DFT results

Crystal & Space group & Method & CIE L* & a* value & b* (CIELAB color) & Colour coordinate C* (CIELAB) \\
\hline
monoclinic La$_2$Pd$_2$Cu$_3$ & No. 12 & r²SCAN & 77 & 3 & 6 & 7 \\
ZrNbSn & I4/mmm & r²SCAN & 78 & 2 & 4 & 4 \\
hexagonal Ti$_2$CoGa$_3$ & No. 194 & r²SCAN & 78 & -1 & 4 & 4 \\
tetragonal Mg$_5$PtAg$_4$ & No. 123 & r²SCAN & 88 & 2 & -4 & 4 \\
monoclinic YScZn$_3$ & No. 12 & r²SCAN & 82 & 0.00 & 5 & 5 \\
tetragonal Ca$_2$AuAl$_7$ & No. 115 & r²SCAN & 83 & -1 & -3 & 3 \\
tetragonal Au$_7$InGe$_2$ & No. 139 & r²SCAN & 86 & 3 & 7 & 7 \\
ScPd6As & P4/mmm & r²SCAN & 81 & -1 & -1 & 2 \\
Li2Mg2PdAuGa2 & P-4m2 & r²SCAN & 84 & 13 & 48 & 50 \\
trigonal BaSrZn$_2$Ge$_2$ & No. 164 & r²SCAN & 74 & -2 & 13 & 13 \\
hexagonal La$_2$CuAgSi$_2$ & No. 187 & r²SCAN & 71 & 4 & 4 & 6 \\
monoclinic Ba$_2$Ir$_2$GaSn$_3$ & No. 8 & r²SCAN & 70 & 4 & 3 & 5 \\
hexagonal Ti$_3$NiRhIrGa$_3$ & No. 174 & r²SCAN & 79 & 1 & -1 & 2 \\
ScMg3Pd3 & R3m & r²SCAN & 84 & 2 & 11 & 11 \\
NdTe2Se & Cmcm & r2SCAN+rVV10 & 79 & 10 & 20 & 22 \\
hexagonal TiGa$_6$ & No. 194 & r²SCAN & 83 & -2 & 2 & 3 \\